We ran DFT-r2SCAN on hexagonal Pr$_{3}$Au$_{5}$In [P6$_{3}$/mcm] (remark: 4f moments left out) and found that its total magnetic moment per formula unit is 0.00 Bohr magnetons.
When tetragonal GdV$_{2}$Ge$_{2}$ [I4/mmm] is calculated with DFT-r2SCAN (remark: another spin order may be lower), the magnetic moment is 6.97 μB/formula unit.
When tetragonal Mg$_{8}$Be$_{7}$GeTe$_{16}$ [I$\bar{4}$] is calculated with HSEsol, the magnetic moment is 0.00 μB per formula unit.
We ran DFT-HSE06 on monoclinic CuHg$_{2}$GaS$_{4}$ [Cm] and found that its total magnetic moment is 0.00 μB per formula unit.
When monoclinic VPtSSe$_{3}$ [Pm] is calculated with DFT (LDA) (remark: another spin order may be lower), the magnetic moment is 0.89 μB per formula unit.
When Zn2Pt3O8 [C2/m] is calculated with DFT-r2SCAN, the magnetic moment is 0.00 μB/formula unit.
We ran r2SCAN+U on monoclinic Mn$_{2}$FeSbO$_{6}$ [P2$_{1}$/c] and found that its net magnetic moment is 0.00 μB per formula unit.
When triclinic Cu$_{6}$Cd$_{6}$Al$_{5}$GeS$_{18}$ [P1] is calculated with r2SCANh, the total magnetic moment per formula unit is 0.00 Bohr magnetons.
We ran r2SCAN+rVV10 on Ag2TiS3 [P3] and found that its magnetic moment per formula unit is 0.00 μB.
When cubic Sm$_{3}$InO [Pm$\bar{3}$m] is calculated with BEEF-vdW (remark: another spin order may be lower), the total spin moment is 17.95 μB per formula unit.
When monoclinic Na$_{3}$Ga$_{3}$S$_{4}$ [C2/m] is calculated with DFT-r2SCAN, the magnetic moment per formula unit is 0.00 μB.
We ran r2SCAN+rVV10 on rhombohedral Ta$_{6}$C$_{3}$O [R$\bar{3}$m] and found that its magnetic moment is 0.00 μB per formula unit.
When orthorhombic Y$_{8}$Pt$_{8}$O$_{27}$ [Pmm2] is calculated with DFT-r2SCAN, the total spin moment is 0.00 μB per formula unit.
When orthorhombic Co$_{2}$(SeO$_{3}$)F$_{2}$ [Pnma] is calculated with r2SCAN+U, the magnetic moment is 0.00 μB/formula unit.
We ran DFT-r2SCAN on rhombohedral ZnS$_{2}$O$_{6}$F$_{2}$ [R$\bar{3}$] and found that its net magnetic moment is 0.00 μB per formula unit.
When tetragonal Ca$_{2}$MgMn$_{2}$O$_{7}$ [I4/mmm] is calculated with PBE+U, the total spin moment per formula unit is 0.00 μB.
When rhombohedral magnesium carbodiimide [R$\bar{3}$m] is calculated with DFT-HSE06, the magnetic moment is 0.00 μB/formula unit.
We ran DFT-PBEsol on rhombohedral MnFe$_{4}$ [R$\bar{3}$m] and found that its magnetic moment per formula unit is 9.17 μB.
When MgB3N [Immm] is calculated with DFT-r2SCAN, the net magnetic moment is 0.00 μB per formula unit.
When orthorhombic Sr$_{6}$Au$_{2}$Pb [Immm] is calculated with DFT-r2SCAN, the total spin moment per formula unit is 0.00 μB.
We ran r2SCAN+U on orthorhombic HoCrWO$_{6}$ [Pna2$_{1}$] (remark: 4f moments left out) and found that its magnetic moment is 0.00 μB/formula unit.
We ran r2SCAN0 on SrCaO2 [P4/mmm] and found that its magnetic moment is 0.00 μB/formula unit.
When orthorhombic NiFeAl$_{2}$S$_{5}$ [P222$_{1}$] is calculated with r2SCAN+rVV10, the total spin moment is 0.1 μB/formula unit.
When rhombohedral Sc$_{2}$AlCrO$_{6}$ [R3] is calculated with r2SCAN+U, the net magnetic moment is 0.00 μB/formula unit.